DFT results

Crystal	Space group	Theory	Result
Tb2GaSe	Cmcm	r2SCAN	unit cell volume (16 atoms) 384.0 Å³
ZnCdO<sub>2</sub>	P3m1, trigonal	r2SCAN+rVV10	conventional cell volume 55.02 Å³; number of formula units Z 1